Simulation summary

formula, space group, theory, volume [Å³ per atom]
KLaPaS4, Imma, r2SCAN+rVV10, 31.7
ZrTiS2, Pmma, vdW-DF3-opt2, 16.1